Hf2Zr3NbN6 (P3m1)
functional: DFT-PBEsol
unit-cell volume: 137.0 Å³
number of atoms in the cell: 12

MoO$_{3}$ (Cc, #9)
functional: r2SCAN+rVV10
unit-cell volume: 1777 Å³
number of atoms in the cell: 112

KPF$_{6}$ (Fm$\bar{3}$m, #225)
functional: r2SCAN0
unit-cell volume (Z = 4): 605.4 Å³

B2 LuIr (Pm-3m)
functional: SevenNet-0 (machine-learned potential)
unit-cell volume: 37.77 Å³
number of formula units Z: 1

Zr$_{3}$GeO (Cmcm, #63)
functional: DFT-r2SCAN
unit-cell volume: 335.8 Å³
number of formula units Z: 4

Ti$_{2}$Cd (I4/mmm, #139)
functional: PET-OMat-S (machine-learned potential)
unit-cell volume (6 atoms): 110.8 Å³
volume per atom: 18.47 Å³

InSeS (P2$_{1}$/c, #14)
functional: PBEsol+D3(BJ)
unit-cell volume: 288.5 Å³
number of atoms in the cell: 12
volume per atom: 24.04 Å³

Co2Au3In2Bi (Pmm2)
functional: PET-OMat-S (machine-learned potential)
unit-cell volume (8 atoms): 157.1 Å³